First-principles data

At the PBEsol level, AuPt3 (No. 47) shows a unit cell volume (Z = 1) of 61.98 Å³ and a volume per atom of 15.50 Å³.